Compound  Theory  Highest polar LO phonon frequency [1/cm]
fluorapatite (Ca5P3O12F)  r2SCAN  1128